Calculated properties

- C4CuW5 (P-6m2): r2SCAN meta-GGA formation energy 0.0 eV/atom
- CuZn(110)/diamond-type C(001) stack: r²SCAN+rVV10 with HSE06 band edges electron barrier 4.62 eV
- (11-20) Al2C2V3W surface (P3m1), 7.3 Å thick layer: r2SCAN meta-GGA work function 3.9 eV
- C4Ca3O12Pb (R32): r²SCAN shifted to the HSE06 gap + SOC refractive index at 589 nm (across c) 1.80, refractive index at 589 nm (along c) 1.61
- BCaCu2Zn2 (P4/mmm): TPSS formation energy 0.0 eV/atom
- F2OSb2Sr2Ti2 (I4/mmm): r2SCAN meta-GGA (remark: With all its spins parallel, the crystal lies 31 meV per spin above this order in r2SCAN, which is far more than in the model. So its spins don't follow the model, and none of these values can be relied on) Curie Weiss temperature 132 K
- (001) MgO10V4 surface (P-1), a half-occupied layer of Mg termination above O: r²SCAN+U moment within spheres of topmost atoms (V) 0.66 μB
- NbVMn2 (P4/mmm): r2SCAN meta-GGA states at the Fermi level 0.76 per eV per atom
- K2AgCl2F2 (Cmce): r2SCAN meta-GGA magnetic moment 0.0 μB/atom
- Pb5Si3 (Pm): MACE-MPA-0 (machine-learned potential) lowest optical phonon at the zone centre (negative if imaginary) 25.35 cm⁻¹
- ScRh5 (Cmmm): r2SCAN meta-GGA electrons per atom (filled shells, Sc 3d) 1.8, band centre from the Fermi level (filled shells, Sc 3d) -2.45 eV, electrons per atom (filled shells, Rh 4d) 8.2, band centre from the Fermi level (filled shells, Rh 4d) -2.74 eV
- As2Mg (I4122): r²SCAN + SOC undoped conductivity over relaxation time (a, 600 K) 2.3e-05 ×10¹⁸ per Ω m s, undoped conductivity over relaxation time (a, 900 K) 0.0021 ×10¹⁸ per Ω m s, undoped conductivity over relaxation time (c, 600 K) 4.5e-05 ×10¹⁸ per Ω m s, undoped conductivity over relaxation time (c, 900 K) 0.0036 ×10¹⁸ per Ω m s
- As2O7V (P21): r²SCAN+U elastic constant (C46) -21.1 GPa
- α-GdKO8W2: r²SCAN and HSE06 static dielectric constant 13
- Rh2SnTa (I4/mmm): r2SCAN meta-GGA mean Bader charge (Rh) -0.81 e, mean Bader charge (Ta) 1.34 e, mean Bader charge (Sn) 0.29 e
- La2Hf2O7(110) with a TiSi2(021) (Cmcm) overlayer: r²SCAN+rVV10 shortest distance across 1.69 Å, interface dipole 2.21 eV